First-principles data

1. beta-GaSe, ultrathin sheet, 2 layers: PBE+D3(BJ) cleavage energy E_cl 0.30 J/m2
2. AsBrPt (P3m1), ultrathin sheet, 3 layers: PBE+D3(BJ) cleavage energy E_cl 0.51 J/m2